compound; symmetry; case; theory; result
Cu4Ni2Sn3Sb3; R32; +3% biaxial strain in the (11-20) plane, other dimensions held; PET-OMat-S (machine-learned potential); "energy relative to the unstrained cell 18.84 meV/atom; mean in-plane stress, positive in tension 4.938 GPa"
Al5Ga3N7P; P3m1; under +2.25% shear between [1-100] and [0001]; SevenNet-0 (machine-learned potential); "energy relative to the unstrained cell 1.159 meV/atom; shear stress 1.374 GPa"
CSi7Sn2; R3m; ε_biax = +1.5% in the (0001) plane; MACE-MPA-0 (machine-learned potential); "energy relative to the unstrained cell 4.084 meV/atom; mean in-plane stress, positive in tension 2.035 GPa"
Br2Se2Zr; C2/m; ε_biax = -1.2% in the (001) plane; rVV10; "energy relative to the unstrained cell 2.211 meV/atom; mean in-plane stress, positive in tension -1.077 GPa"
Ba3NiO4 (barium nickel oxide); R-3c; +1% biaxial (0001) strain at constant perpendicular cell length; PET-OMat-S (machine-learned potential); "energy relative to the unstrained cell 2.123 meV/atom; mean in-plane stress, positive in tension 1.721 GPa"
AgAlS2 (silver aluminum disulfide); P3m1; ε_biax = -1.5% in the (0001) plane; r²SCAN; "energy relative to the unstrained cell 4.367 meV/atom; mean in-plane stress, positive in tension -2.612 GPa"
Al4CaPd2Si2Sr; C2; ε_biax = -1.2% in the (100) plane; PET-OMat-S (machine-learned potential); "energy relative to the unstrained cell 2.660 meV/atom; mean in-plane stress, positive in tension -1.839 GPa"
KRhSe2; R3m; +3% biaxial strain in the (0001) plane, other dimensions held; rev-vdW-DF2; "energy relative to the unstrained cell 18.44 meV/atom; mean in-plane stress, positive in tension 3.926 GPa"